Computed values

CdSn2Te3 [C2/c] was studied in r²SCAN, where its unit cell volume equals 740.6 Å³ and its number of atoms in the cell equals 24.
Within r²SCAN, BaGeIrO6 [P312] is found to have a unit cell volume of 131.3 Å³, a number of formula units Z of 1 and a volume per atom of 14.59 Å³.
GaPt12Mg3 [P4/mmm] was studied in r²SCAN, where its unit cell volume equals 241.4 Å³, its number of formula units Z equals 1 and its volume per atom equals 15.09 Å³.
AuThSr3As3 [Pm-3m] was studied in r²SCAN, where its unit cell volume (8 atoms) equals 240.6 Å³.
K7Ag5Sb4O16 [P2] was studied in SevenNet-l3i5 (machine-learned potential), where its unit cell volume equals 522.0 Å³, its number of atoms in the cell equals 32 and its volume per atom equals 16.31 Å³.
MgPb2S2Se [P-3m1] was studied in SevenNet-l3i5 (machine-learned potential), where its unit cell volume equals 149.1 Å³ and its number of atoms in the cell equals 6.
matlockite-type SrClF was studied in r²SCAN+D3, where its unit cell volume equals 116.9 Å³, its number of formula units Z equals 2 and its volume per atom equals 19.49 Å³.
Within GGA-PBEsol, MgSnS3 [C2/c] is found to have a unit cell volume of 901.7 Å³ and a number of formula units Z of 8.
Cu2MgGeTe4 [Fmm2] was studied in r²SCAN, where its unit cell volume (Z = 4) equals 909.5 Å³.
Ni2P [P-62m] was studied in HSE06+D3, where its unit cell volume (9 atoms) equals 92.61 Å³.
In4AgCuAu2Te8 [Amm2] was studied in GGA-PBEsol, where its unit cell volume (Z = 2) equals 1017 Å³.
Mg2HgN2 [C2/m] was studied in GGA-PBEsol, where its unit cell volume (20 atoms) equals 293.8 Å³ and its volume per atom equals 14.69 Å³.
Within r²SCAN, ordered MgS0.25Se0.5Te0.25 [C2/m] is found to have a unit cell volume of 340.0 Å³ and a number of atoms in the cell of 16.
Within r²SCAN+rVV10, LiV2O2F [I4/mmm] is found to have a unit cell volume (Z = 2) of 112.7 Å³.
B2 PdMg was studied in GGA-PBE, where its unit cell volume equals 32.38 Å³ and its number of formula units Z equals 1.
Co8AgLi7C32O32 [R3m] was studied in r²SCAN, where its unit cell volume (hexagonal axes, Z = 3) equals 4118 Å³ and its volume per atom equals 17.16 Å³.